{"formula": "NaAuSe2", "sg": "#14", "case": "holes", "xc": "r2SCAN+SOC", "remark": "The undoped crystal's own electrons and holes change the coefficient by 10 μV/K or more up to 10¹⁹ per cm³ at 900 K, and the second set's often at heavier doping and lower temperature too. Those values hang on the gap, and on giving electrons and holes the same relaxation time. r2SCAN usually makes a gap too narrow. HSE06 gives these bands a gap of 1.56 eV", "Seebeck coefficient at 300 K (doping 1e+18 per cm³) [μV/K]": 619, "Seebeck coefficient at 300 K (doping 1e+19 per cm³) [μV/K]": 423, "Seebeck coefficient at 300 K (doping 1e+20 per cm³) [μV/K]": 244, "Seebeck coefficient at 300 K (doping 1e+21 per cm³) [μV/K]": 110}
{"formula": "NaAsF6", "sg": "#225", "case": "holes", "xc": "r2SCAN+SOC", "remark": "The holes are so heavy that they may hop rather than move in bands, which the calculation assumes", "Seebeck coefficient at 300 K (doping 1e+18 per cm³) [μV/K]": 852, "Seebeck coefficient at 300 K (doping 1e+19 per cm³) [μV/K]": 654, "Seebeck coefficient at 300 K (doping 1e+20 per cm³) [μV/K]": 455, "Seebeck coefficient at 300 K (doping 1e+21 per cm³) [μV/K]": 256}
{"formula": "BaBiAlS4", "sg": "#11", "case": "holes", "xc": "r2SCAN+SOC", "Seebeck coefficient at 300 K (doping 1e+18 per cm³) [μV/K]": 622, "Seebeck coefficient at 300 K (doping 1e+19 per cm³) [μV/K]": 424, "Seebeck coefficient at 300 K (doping 1e+20 per cm³) [μV/K]": 229, "Seebeck coefficient at 300 K (doping 1e+21 per cm³) [μV/K]": 57}
{"formula": "Na2Zn2Si2O7", "sg": "#40", "case": "holes", "xc": "HSE06+SOC", "Seebeck coefficient at 300 K (doping 1e+18 per cm³) [μV/K]": 747, "Seebeck coefficient at 300 K (doping 1e+19 per cm³) [μV/K]": 549, "Seebeck coefficient at 300 K (doping 1e+20 per cm³) [μV/K]": 352, "Seebeck coefficient at 300 K (doping 1e+21 per cm³) [μV/K]": 163}
{"formula": "ZrTi2N4", "sg": "#63", "case": "holes", "xc": "r2SCAN+SOC", "remark": "The undoped crystal's own electrons and holes change the coefficient by 10 μV/K or more up to 10²¹ per cm³ at 300 K, up to 10²¹ at 600 K and up to 10²¹ at 900 K, and the second set's often at heavier doping and lower temperature too. Those values hang on the overlap, and on giving electrons and holes the same relaxation time. r2SCAN can close a real gap. HSE06 gives these bands no gap", "Seebeck coefficient at 300 K (doping 1e+18 per cm³) [μV/K]": 2, "Seebeck coefficient at 300 K (doping 1e+19 per cm³) [μV/K]": 3, "Seebeck coefficient at 300 K (doping 1e+20 per cm³) [μV/K]": 3, "Seebeck coefficient at 300 K (doping 1e+21 per cm³) [μV/K]": 13}
{"formula": "Suzuki-type Li6MgBr8", "sg": "Fm-3m", "case": "electrons", "xc": "HSE06+SOC", "Seebeck coefficient at 300 K (doping 1e+18 per cm³) [μV/K]": -352, "Seebeck coefficient at 300 K (doping 1e+19 per cm³) [μV/K]": -168, "Seebeck coefficient at 300 K (doping 1e+20 per cm³) [μV/K]": -47}
{"formula": "CaZrTeO6", "sg": "P-31c", "case": "holes", "xc": "HSE06+SOC", "remark": "The holes are so heavy that they may hop rather than move in bands, which the calculation assumes", "Seebeck coefficient at 300 K (doping 1e+18 per cm³) [μV/K]": 819, "Seebeck coefficient at 300 K (doping 1e+19 per cm³) [μV/K]": 621, "Seebeck coefficient at 300 K (doping 1e+20 per cm³) [μV/K]": 422, "Seebeck coefficient at 300 K (doping 1e+21 per cm³) [μV/K]": 224}
{"formula": "NaBaBi", "sg": "P-62m", "case": "holes", "xc": "HSE06+SOC", "Seebeck coefficient at 300 K (doping 1e+18 per cm³) [μV/K]": 341, "Seebeck coefficient at 300 K (doping 1e+19 per cm³) [μV/K]": 176, "Seebeck coefficient at 300 K (doping 1e+20 per cm³) [μV/K]": 79, "Seebeck coefficient at 300 K (doping 1e+21 per cm³) [μV/K]": 32}